Crystal & Symmetry & System & Theory & Remark & Result \\
\hline
BaSrSe₂O₈ & R3̄ & - & DFT (PBEsol) & - & hole mass (harmonic mean over directions) 2.692 m_e; shear modulus (Hill average) 18.58 GPa; Young's modulus (Hill average) 48.86 GPa; elastic constant C11 72.12 GPa; elastic constant C12 38.92 GPa \\
Li₃GdAt₆ & C2 & - & r2SCAN+rVV10 & - & site moments (Gd) 7.02 μB \\
C₁₇H₁₈OS₂ & Iba2 & - & r2SCAN+rVV10 & - & energy above hull 147 meV/atom; cohesive energy 4.86 eV/atom; density 1.33 g/cm³ \\
SnO (001)/tetragonal BaTiO₃ (210) & - & - & r2SCAN+rVV10 & - & work of separation 0.561 J/m²; shortest distance across 2.16 Å; interface dipole 2.22 eV \\
Mn₇F₁₆ & R3̄ & - & hybrid DFT (HSE06) & - & calculated least direct gap 1.89 eV \\
ScPtGa₂ & Cmcm & - & DFT (r2SCAN) & - & resistivity times mean free path along worst axis 22.0 ×10⁻¹⁶ Ω m² \\
Bi₂ScAlO₆ & R3 & - & hybrid DFT (HSE06) & - & density 7.794 g/cm³; mean distance to the nearest neighbour 2.001 Å; lattice constant a 5.562 Å; lattice constant c 13.98 Å; mean distance from Al to its 6 nearest neighbours 1.936 Å; mean distance from Sc to its 6 nearest neighbours 2.104 Å \\
C₁₄H₁₅O₂₂S₄Sc₃ & P1̄ & - & r2SCAN+rVV10 & - & bulk over shear modulus 1.70; longitudinal sound speed 5.03 km/s; transverse sound speed 2.89 km/s; mean sound speed 3.21 km/s; Debye temperature 436 K; minimum lattice thermal conductivity 1.3 W/(m K) \\
AgPuSe₂ & P4̄2₁m & - & r2SCAN+rVV10 shifted to the HSE06 gap & - & refractive index at long wavelengths 2.82; electronic permittivity 7.97; refractive index at 589 nm 3.56; birefringence at long wavelengths 0.038; birefringence at 589 nm 0.096; onset of direct absorption at 1 per μm 1.76 eV \\
FeTeO3F & P21/c & (001) surface, 18.5 Å film & DFT (PBEsol) & not the ground state & work function 5.0 eV \\
Pd₃Te₂ (010)/Y₂MoO₆ (100) & - & - & r2SCAN+rVV10 & this method failed a lab check: work of separation & work of separation 0.87 J/m² \\
Pt₂MnAl & I4/mmm & - & DFT (r2SCAN) & - & states at the Fermi level per eV per atom of its element (Pt 5d) 0.17; states at the Fermi level per eV per atom of its element (Mn 3d) 0.20; states at the Fermi level per eV per atom of its element (Al 3p) 0.25 \\
MgNbRuAl & F4̄3m & neutral magnesium antisite on the ruthenium site, 32-atom host supercell, chemical potentials taken from the elemental phases & hybrid DFT (HSE06) & doubtful: it includes the strain energy of another functional's geometry & formation energy 5.3 eV \\
IrAsTe & Pmn21 & -2% biaxial strain in the (100) plane & DFT (r2SCAN) & - & calculated smallest direct gap 1.599 eV \\
Be5Te3Se2 & I-4m2 & - & DFT (r2SCAN) & - & mean phonon frequency (Be) 451 cm-1; mean phonon frequency (Te) 124 cm-1; mean phonon frequency (Se) 158 cm-1 \\
HfZr₂FeRh₂Al₃ & Amm2 & - & DFT (r2SCAN) & - & formation energy -0.7 eV/atom \\
La2NF & R-3m & - & r2SCAN, from the optical spectrum & - & plasma energy of the free electrons 4.21 eV \\
Sr₂Si₂O₅(OH)₂·H₂O & Fdd2 & T = 300 K & DFT (r2SCAN) & - & cubic forces at classical thermal displacements percent of harmonic 17; tunnelling percent of conductivity 25 \\
Au₂Ag₇InSn₂ & P3m1 & neutral indium vacancy, supercell of 48 atoms & DFT (r2SCAN) & - & density of states within about 0.4 eV of the Fermi level 0.294 states/eV per atom \\
KNbO₃/Y₀.₅Bi₀.₅ScO₃ heterojunction, (001) orientation, at the in-plane lattice constant of KTaO₃ & - & - & a dielectric-dependent hybrid + SOC & this method failed a lab check: barrier for electrons & electron barrier from the first layer into the second 2.014 eV \\
Cs₃OsCl₇ & P4/mbm & - & r2SCAN+rVV10 & - & nearest neighbours (Os–Cl) 2.33 Å; nearest neighbours (Cs–Cl) 3.42 Å \\
orthorhombic SiAs2 & Pbam & - & r2SCAN and r2SCAN+rVV10 & - & static dielectric constant 11 \\
ZnNi9O10 & P-1 & - & r2SCAN+U & - & effective density of valence states at 300 K 1.4e+20 per cm³; distance to the next valence band of its spin 0.10 eV; distance to the valence top of the other spin 0.27 eV \\
C3H9ClSi & P21/m & - & HSE06+D3 & - & mean electron effective mass 0.55 m_e \\
Sc₂Ni₄Pd₂B & P4/mmm & - & DFT (r2SCAN) & - & unscreened plasma energy of free electrons 2.76 eV; least unscreened plasma energy over polarisations 1.84 eV; lowest plasmon 13.22 eV; plasmonic quality −ε1/ε2 at 633 nm 0.01; sunlight absorbed by an opaque piece 41 %; daylight through a 10 nm film 19 % \\
Mo2FeNi & P4/mmm & - & DFT (r2SCAN) & - & net magnetic moment 0.3 μB/atom \\
CBrAs & R3m & biaxial ε_∥ = -1%, (0001) plane & HSE06+BSE & - & binding energy of the lowest direct exciton 2.593 eV; energy of the lowest bright exciton 3.308 eV \\
zirconium phosphite & P3̄ & - & r2SCAN+rVV10 & - & shear modulus 25.5 GPa; Young's modulus 58.9 GPa; Poisson ratio 0.15; density 3.08 g/cm³; hydrostatic bulk modulus 22.3 GPa; universal anisotropy index 6.5 \\
KCuPO₄·H₂O & P2₁/c & - & DFT (r2SCAN) & - & distance to the next valence band of its spin 0.00 eV \\
CrRuP & Pnma & under biaxial strain of +2.4% in the (001) plane, other dimensions fixed & hybrid DFT (HSE06) & - & calculated smallest direct gap 0.385 eV; largest spin moment on one atom 3.434 μB \\
Na₂LaAcS₄ & P2/m & - & r2SCAN+rVV10 & - & mean Bader basin volume (Na) 9.8 Å³; mean Bader basin volume (La) 21.3 Å³; mean Bader basin volume (Ac) 24.4 Å³; mean Bader basin volume (S) 35.7 Å³ \\
Sc₄Fe₂NiBe & R3̄m & - & DFT (r2SCAN) & - & net magnetic moment 0.3 μB/atom \\